- rubidium manganese iron bromide (Rb2MnFeBr6) (C2/m): r2SCAN+U+rVV10 electron effective mass for density of states calculations 0.52 mₑ, effective density of states at the conduction band edge at 300 K 9.3e+18 cm⁻³, energy of the next same-spin conduction band above the lowest conduction band 0.82 eV, spin splitting between the conduction band edges 1.14 eV, hole mass 4.5 mₑ, hole density-of-states effective mass 4.5 mₑ
- Cu3Zn2 (C2/m): r²SCAN (remark: metallic, and in good metals electrons carry most of the heat) B/G ratio 3.22, longitudinal speed of sound 4.75 km s⁻¹, transverse speed of sound 2.22 km s⁻¹, Debye sound velocity vD 2.50 km s⁻¹, ΘD 323 K, κ_min 0.96 W/mK
- Pt0.5Ni0.5Te2 (P-3m1), random alloy: r2SCAN+rVV10 volume 24 Å³ per atom
- low-temperature 2H-barium manganite: r2SCAN+U calculated electronic band gap Eg in the nonpolar reference state 2.86 eV
- GeMoO4 (C2/m), temperature: 300: HSE06 HSE06-BTE ratio of four-phonon to total scattering for heat-conducting modes at T = 300 K 2.2 %, HSE06 BTE mean free path Λ50 at 50% thermal conductivity accumulation at 300 K 53.4 nm
- Ni-Zn-In compound Ni3Zn2In (P4/mmm): r²SCAN bulk modulus B 156 GPa
- CaZnOSe (P63mc): DD-PBE0+SOC calculated lowest direct band-gap energy E_dir 3.386 eV
- La3Rh2Zn2Si4 (Immm): r²SCAN average partial charge on lanthanum by Bader partitioning 1.47 e, average partial charge on rhodium by Bader partitioning -0.93 e, average partial charge on zinc by Bader partitioning -0.46 e, average partial charge on silicon by Bader partitioning -0.41 e
- ytterbium oxybromide (P4/nmm), sheet, 1 layer thick: SevenNet-l3i5+D3(BJ) (machine-learned potential) cleavage energy Ecl 0.3 J m⁻²
- Ta-Pd-In compound TaPd2In (P4/mmm), same cell size and shape as ZrPd2In: r2SCAN+SOC calculated band gap 0.0 eV
- Ag2HgGeTe2S2 (C2), F on S's site, in the growth that favours it most: r2SCAN+rVV10 with HSE06 band edges formation energy E_f of the defect with charge +1 for a Fermi level at the top of the valence band 0.37 eV, formation energy E_f of the defect with charge 0 for a Fermi level at the top of the valence band 1.23 eV, formation energy E_f of the defect with charge -1 for a Fermi level at the top of the valence band 2.10 eV
- CaCuMnTe3 (P21/m), at 300 K: r2SCAN+rVV10 (remark: metallic, and in good metals electrons carry most of the heat; the lattice part leaves out scattering by electrons, so may be too high) lattice thermal conductivity along the a axis within a single 100 nm grain 0.58 W/mK, single-grain lattice thermal conductivity κl (b axis, 100 nm grain) 1.3 W/mK, c-axis κph within one 100 nm crystallite 0.62 W/mK
- cobalt nickel antimonide (CoNi2Sb6) (P-31m): r²SCAN bandgap calculated with spin–orbit coupling (SOC) 0.00 eV
- ordered W0.6Mo0.4Te1.2S0.8 (P1): r²SCAN volume 24 Å³ per atom
- La-Mn-Pt-Ga compound La2MnPt4Ga3 (P-4m2): r²SCAN EFG Vzz (La) -4.79 ×10²¹ V/m², asymmetry parameter of the electric field gradient at La 0.87, absolute value of eQV_zz/h at the lanthanum nucleus 23.9 MHz, highest La NQR frequency 4.70 MHz, EFG Vzz (Mn) 1.22 ×10²¹ V/m², asymmetry parameter of the electric field gradient at Mn 0.00
- tantalum trialuminide (Pm-3m): SCAN+rVV10 electronic density of states near the Fermi level (within about 0.2 eV) 0.494 states/eV per atom, mean Fermi velocity ⟨vF⟩ 5.972 10⁵ m/s